Calculated properties

compound  symmetry  functional  result
BiRuIrTeSeS  P21  optB86b-vdW  conventional cell volume (Z = 2) 238.9 Å³
Sn$_{2}$PoS$_{6}$  P-31m  r2SCAN+rVV10  volume of the unit cell 219.7 Å³; number of atoms in the cell 9